monoclinic HfO2 (P21/c), F on O's site next to a vacancy of Hf | DFT-HSE06 (remark: v_Hf(-4) may not be converged) | pairing energy (positive if bound) for Fermi level in the middle of the gap: 1.89 eV | pairing energy (positive if bound) for Fermi level at the conduction band minimum: 1.69 eV
α-Al$_2$O$_3$ (R$\bar{3}$c), F-on-O substitution next to a Cl-on-O substitution | DFT-HSE06 (remark: a lower state of Cl_O–F_O(+3) may be missing) | pairing energy (positive if bound) for Cl$_{\mathrm{O}}^{+1}$ + F$_{\mathrm{O}}^{+1}$ + h⁺ -> (Cl$_{\mathrm{O}}$–F$_{\mathrm{O}}$)$^{+3}$: 0.25 eV